Calculated properties

Task: estimate the r2SCAN+D3 result for cubic K2PtBr6 in Fm-3m.
Answer: volume of the unit cell 1076 Å³ and number of formula units Z 4

Task: estimate the r2SCAN+SOC result for IrCu<sub>3</sub> in P-6m2.
Answer: conventional cell volume 49.90 Å³ and number of atoms in the cell 4

Q: What does DFT (r2SCAN) give for SnSi<sub>3</sub>GeO<sub>9</sub> in C2?
A: The unit cell volume (Z = 2) is 326.8 Å³ and the volume per atom is 11.67 Å³.

Q: What does r2SCAN+rVV10 give for Li<sub>2</sub>SrCdAs<sub>2</sub> in P-3m1?
A: The conventional cell volume is 121.7 Å³ and the number of atoms in the cell is 6.

Q: What does r2SCAN+U give for NiGe<sub>2</sub>O<sub>5</sub> in P1?
A: The volume of the unit cell (Z = 4) is 332.2 Å³.

Task: estimate the PET-MAD-S 1.6 (machine-learned potential) result for Ba2Bi in I4/mmm.
Answer: unit-cell volume (12 atoms) 535.3 Å³

Q: What does PBE+U give for Ba<sub>2</sub>CrV<sub>2</sub>O<sub>9</sub> in P2<sub>1</sub>?
A: The unit cell volume (28 atoms) is 435.4 Å³.

Q: What does DFT (r2SCAN) give for KH<sub>3</sub>PO<sub>4</sub>Cl in P3?
A: The volume of the conventional unit cell is 130.8 Å³ and the number of atoms in the cell is 10.

Q: What does HSEsol give for Ta6AlGaP in P-6?
A: The unit-cell volume is 146.7 Å³ and the number of formula units Z is 1.

Q: What does DFT (PBEsol) give for La<sub>5</sub>PbSiO<sub>12</sub> in C2?
A: The unit-cell volume is 574.4 Å³, the number of formula units Z is 2 and the volume per atom is 15.12 Å³.

Task: estimate the DFT (r2SCAN) result for Pd<sub>8</sub>Se in I4/mmm.
Answer: volume of the unit cell (Z = 2) 272.9 Å³

Task: estimate the hybrid DFT (HSE06) result for CuAgAl2Se2Te2 in P1.
Answer: conventional cell volume (8 atoms) 209.1 Å³

Task: estimate the DFT (r2SCAN) result for Li<sub>2</sub>BeSi in F-43m.
Answer: cell volume V (16 atoms) 189.0 Å³ and volume per atom 11.81 Å³

Q: What does hybrid DFT (HSE06) give for In2AlN3 in I-4m2?
A: The unit-cell volume (12 atoms) is 163.1 Å³.

Q: What does DFT (PBEsol) give for GaSeS in Pmna (remark: doubtful: it relaxed to a cell whose proportions differ from the given one's by over 8%)?
A: The unit cell volume (12 atoms) is 278.3 Å³.

Task: estimate the r2SCAN+rVV10 result for Te3O8 in C2.
Answer: unit-cell volume (Z = 2) 288.0 Å³